Computed values

Crystal & Symmetry & Functional & Result \\
\hline
Zn2LiRu & Fm-3m, #225 & hybrid DFT (HSE06) & ν_VRH 0.338 \\
tricalcium silicate & P-43m, #215 & MACE-MPA-0 (machine-learned potential) & ν_VRH 0.324; polycrystalline longitudinal sound velocity 7.151 km s⁻¹; S-wave velocity of the polycrystalline material 3.652 km s⁻¹; Debye temperature from elastic constants 505.5 K \\
elpasolite InKCs2F6 & - & DFT (PBEsol) & ν_VRH 0.297; polycrystalline longitudinal sound velocity 3.544 km s⁻¹; S-wave velocity of the polycrystalline material 1.903 km s⁻¹; Debye temperature from elastic constants 234.6 K \\
RbCsTe & F-43m, #216 & DFT (PBEsol) & ν_VRH 0.327; polycrystalline longitudinal sound velocity 2.256 km s⁻¹; S-wave velocity of the polycrystalline material 1.144 km s⁻¹; Debye temperature from elastic constants 101.2 K \\